At the hybrid DFT (HSE06) level, the 1s core orbital of oxygen in barium tetragermanate (BaGe4O9) (space group P321) shows a binding energy below the valence band edge of 527.13 eV.

According to DFT (r2SCAN), the 3d core orbital of selenium in ordered W0.75Mo0.25Se2 (space group P-6m2) (reference: 2H-NbSe2, in space group 194) has a binding energy below the valence band edge of 54.15 eV, a core-level shift (CLS) of 1.05 eV, an initial-state contribution to the core-level shift of 0.64 eV and a final-state relaxation component of ΔBE of 0.41 eV.

At the DFT (r2SCAN) level, the 1s core orbital of oxygen in cubic pyrochlore calcium pyroniobate (reference: IrO2, in space group 136) shows a binding energy below the valence band edge of 528.76 eV, a core-level shift (CLS) of -1.24 eV, an initial-state contribution to the core-level shift of -2.48 eV and a final-state relaxation component of ΔBE of 1.24 eV.

At the DFT (r2SCAN) level, the 2p core orbital of titanium in ordered BaZr0.25Ti0.75O3 (space group I4mm) (reference: titanium, in space group 194) shows a binding energy below the valence band edge of 455.49 eV, a core-level shift (CLS) of 1.69 eV, an initial-state contribution to the core-level shift of -0.05 eV and a final-state relaxation component of ΔBE of 1.74 eV.

According to DFT (r2SCAN), the 3d core orbital of strontium in strontium zinc oxide (SrZnO2) (space group Pnma) (reference: strontium, in space group 225) has a binding energy below the valence band edge of 131.46 eV, a core-level shift (CLS) of -2.74 eV, an initial-state contribution to the core-level shift of -4.36 eV and a final-state relaxation component of ΔBE of 1.62 eV.

At the DFT (r2SCAN) level, the 2p core orbital of sulfur in silver indium sulfide (AgInS2) (space group R-3m) (reference: 2H-TaS2, in space group 194) shows a binding energy below the valence band edge of 160.83 eV, a core-level shift (CLS) of 0.02 eV, an initial-state contribution to the core-level shift of -0.16 eV and a final-state relaxation component of ΔBE of 0.18 eV.

According to DFT (r2SCAN), the 2p core orbital of silicon in orthorhombic silicon disulfide (reference: silicon, in space group 227) has a binding energy below the valence band edge of 100.57 eV, a core-level shift (CLS) of 1.78 eV, an initial-state contribution to the core-level shift of 0.78 eV and a final-state relaxation component of ΔBE of 0.99 eV.

At the DFT (r2SCAN) level, the 3d core orbital of rubidium in rubidium hexafluorozirconate (Rb2ZrF6) (space group P-3m1) (reference: rubidium, in space group 229) shows a binding energy below the valence band edge of 106.50 eV, a core-level shift (CLS) of -5.50 eV, an initial-state contribution to the core-level shift of -7.45 eV and a final-state relaxation component of ΔBE of 1.95 eV.

At the DFT (r2SCAN) level, the O 1s core level of β-Cu2V2O7 (space group C2/c) (reference: IrO2, in space group 136) shows a binding energy below the valence band edge of 528.64 eV, a core-level shift (CLS) of -1.36 eV, an initial-state contribution to the core-level shift of -2.35 eV and a final-state relaxation component of ΔBE of 0.99 eV.

At the hybrid DFT (HSE06) level, the 1s core orbital of oxygen in ordered Ga1.5Al0.5O3 (space group R-3) shows a binding energy below the valence band edge of 526.89 eV.

At the hybrid DFT (HSE06) level, the Te 3d5/2 core level of BiSbTe3 (space group P2/m) shows a binding energy below the valence band edge of 569.22 eV.

At the DFT (r2SCAN) level, the Al 2p core level of ScAlO3 perovskite (space group Pnma) (reference: aluminium, in space group 225) shows a binding energy below the valence band edge of 71.63 eV, a core-level shift (CLS) of -1.07 eV, an initial-state contribution to the core-level shift of -3.23 eV and a final-state relaxation component of ΔBE of 2.17 eV.

At the DFT (r2SCAN) level, the 4f core orbital of tantalum in tantala (Ta2O5) (space group C2/m) (reference: tantalum, in space group 229) shows a binding energy below the valence band edge of 24.01 eV, a core-level shift (CLS) of 2.41 eV, an initial-state contribution to the core-level shift of 0.54 eV and a final-state relaxation component of ΔBE of 1.86 eV.

According to DFT (r2SCAN), the 3d core orbital of germanium in olivine magnesium orthogermanate (reference: germanium, in space group 227) has a binding energy below the valence band edge of 28.38 eV, a core-level shift (CLS) of -0.98 eV, an initial-state contribution to the core-level shift of -2.40 eV and a final-state relaxation component of ΔBE of 1.42 eV.

According to hybrid DFT (HSE06), the 2p3/2 core orbital of calcium in ordered Sr0.75Ca0.25O (space group Cmmm) has a binding energy below the valence band edge of 343.00 eV.

At the hybrid DFT (HSE06) level, the 2p3/2 core orbital of zinc in ordered ZnSe0.5S0.5 (space group R3m) shows a binding energy below the valence band edge of 1018.27 eV.

At the hybrid DFT (HSE06) level, the 3d5/2 core orbital of selenium in ordered Mg0.5Zn0.5Se (space group I-42d) shows a binding energy below the valence band edge of 52.12 eV.

According to hybrid DFT (HSE06), the 1s core orbital of oxygen in Mg3Nb6O11 (space group P-3m1) has a binding energy below the valence band edge of 529.68 eV.

At the DFT (r2SCAN) level, the 2p core orbital of gallium in ordered Ga0.875Al0.125As (space group F-43m) (reference: gallium, in space group 64) shows a binding energy below the valence band edge of 1116.63 eV, a core-level shift (CLS) of 0.23 eV, an initial-state contribution to the core-level shift of -0.37 eV and a final-state relaxation component of ΔBE of 0.60 eV.

According to DFT (r2SCAN), the 2p core orbital of zinc in zinc silicate-III (reference: zinc, in space group 194) has a binding energy below the valence band edge of 1019.87 eV, a core-level shift (CLS) of -1.93 eV, an initial-state contribution to the core-level shift of -4.47 eV and a final-state relaxation component of ΔBE of 2.54 eV.

According to DFT (r2SCAN), the 4f core orbital of tantalum in wolframite-type scandium tantalate (space group P2/c) (reference: tantalum, in space group 229) has a binding energy below the valence band edge of 23.35 eV, a core-level shift (CLS) of 1.75 eV, an initial-state contribution to the core-level shift of -0.16 eV and a final-state relaxation component of ΔBE of 1.91 eV.

According to hybrid DFT (HSE06), the 1s core orbital of oxygen in Bi2GeO5 (space group Cmc21) has a binding energy below the valence band edge of 527.20 eV.

According to DFT (r2SCAN), the I 3d core level of ZrS2I2 (space group C2/m) (reference: PbI2, in space group 164) has a binding energy below the valence band edge of 617.86 eV, a core-level shift (CLS) of 0.16 eV, an initial-state contribution to the core-level shift of -0.01 eV and a final-state relaxation component of ΔBE of 0.18 eV.

At the hybrid DFT (HSE06) level, the Bi 4f7/2 core level of Bi2MgHfO6 (space group P21/c) shows a binding energy below the valence band edge of 155.66 eV.